La<sub>3</sub>Se<sub>4</sub> (I-43d); r²SCAN+rVV10; one-dimensional r.m.s. amplitude of vibration of lanthanum atoms at 0 K 0.039 Å; one-dimensional r.m.s. amplitude of vibration of selenium atoms at 0 K 0.043 Å